With r2SCAN, we obtain for Ni₃RhZn₄ (Pmmm) a unit-cell volume (8 atoms) of 96.32 Å³.
With HSE06+D3, we obtain for C10H10Ru (Pnma) a unit-cell volume (Z = 4) of 801.4 Å³.
With PBEsol, we obtain for Ti₂CoAl (R3m) a unit-cell volume (hexagonal axes) of 174.9 Å³ and a number of atoms in the cell of 12.
With r2SCAN, we obtain for La2AgCuO2S2 (P-4m2) a unit-cell volume of 143.4 Å³ and a number of formula units Z of 1.
With r2SCAN, we obtain for BaSrW₂O₈ (I4̄) a unit-cell volume (24 atoms) of 378.3 Å³.
Calculations on C₂₀H₆F₈N₆O₆ (P1̄) with r2SCAN+rVV10 yield a unit-cell volume (Z = 1) of 485.8 Å³.
Calculations on WReS₃Se (P3m1) with PBE+D3(BJ) yield a unit-cell volume (Z = 1) of 107.7 Å³.
Calculations on CaSb (P6₃/mmc) with LDA yield a unit-cell volume (Z = 2) of 121.7 Å³ and a volume per atom of 30.43 Å³.
With r2SCAN, we obtain for Sr₁₂(O₂)₁₃ (P1̄) a unit-cell volume of 557.8 Å³ and a number of atoms in the cell of 38.
With PET-OMat-S (machine-learned potential), we obtain for RuNiCu₉Al (P3m1) a unit-cell volume (Z = 1) of 145.9 Å³.
Calculations on L12 Ni₃Pd with HISS yield a unit-cell volume of 51.99 Å³ and a number of formula units Z of 1.
Calculations on KMnS₂ (C2/c) with r2SCAN yield a unit-cell volume (Z = 4) of 431.0 Å³ and a volume per atom of 26.94 Å³.
With MACE-MPA-0 (machine-learned potential), we obtain for Co4Pt3 (I4/mmm) a unit-cell volume (Z = 2) of 184.9 Å³.
Calculations on Na₃PO₃Se (R3c) with r2SCAN+rVV10 yield a unit-cell volume (hexagonal axes) of 735.4 Å³ and a number of formula units Z of 6.
With HSE06, we obtain for Ba2CaRuO6 (I4/m) (remark: not the ground state) a unit-cell volume (20 atoms) of 288.9 Å³.
Calculations on Ca₂TiGeO₆ (I4/m) with rigid-ion Morse (force field) yield a unit-cell volume of 217.5 Å³ and a number of formula units Z of 2.